Q: What does r2SCAN with HSE06 band edges give for a tin dopant on a zirconium site (SnZr) in ferroelectric orthorhombic zirconium dioxide (growth conditions giving the lowest defect formation energy) (remark: further charges may be stable)?
A: The formation energy with Fermi level in mid gap is 0.62 eV.

Task: estimate the r2SCAN+U result for NiSrP2O7 [P2_1/c].
Answer: gap slope with pressure -21.5 meV/GPa, calculated gap slope with log volume 1.52 eV, calculated least direct gap slope with log volume 1.50 eV, log moment slope with log volume -0.01 and hydrostatic bulk modulus 70.9 GPa

Task: estimate the rMS-RPBEl result for GaIr7 [Fm-3m].
Answer: formation energy -0.08 eV per atom

Task: estimate the r2SCAN+U result for V2ZrO6 [I4/mmm].
Answer: calculated band gap 1.83 eV

Q: What does r²SCAN give for Ca3Ag2Si4 [C2/m]?
A: The unscreened plasma energy of free electrons is 3.45 eV, the least unscreened plasma energy over polarisations is 2.12 eV, the lowest plasmon is 13.42 eV, the sunlight absorbed by an opaque piece is 56 %, the daylight through a 10 nm film is 33 % and the width of hyperbolic range is 0.19 eV.

Task: estimate the r²SCAN result for Pt2Pd9Ni [P4/mmm].
Answer: volume 14.7 Å³ per atom

Q: What does r²SCAN give for YLaC4 [C2/m]?
A: The colour CIELAB (L*) is 89, the colour CIELAB (a*) is -5, the colour CIELAB (b*) is 47 and the colour CIELAB (C*) is 47.

Q: What does r²SCAN give for Ni5Si [Amm2]?
A: The mean Bader basin volume (Ni) is 10.5 Å³ and the mean Bader basin volume (Si) is 10.6 Å³.

Q: What does HSE06 give for Zn2Zr3La2 [R3m]?
A: The density of states within about 0.2 eV of the Fermi level is 0.565 states/eV per atom.

Task: estimate the r²SCAN result for InAlPAs [R3m] (+1% biaxial strain in the (0001) plane, other dimensions held).
Answer: energy relative to the unstrained cell 2.600 meV/atom and mean in-plane stress, positive in tension 1.706 GPa

Task: estimate the r²SCAN result for a Sc4Ba3O9(02-27) slab [R-3m] (Ba (out of Sc4Ba3O9) termination above Ba2Sc4O9 (out of Sc4Ba3O9) and Sc4Ba3O9).
Answer: surface energy 1.06 J/m²

Q: What does r²SCAN give for GaPt4Mn3 [I4/mmm]?
A: The resistivity times mean free path along worst axis is 25.3 ×10⁻¹⁶ Ω m².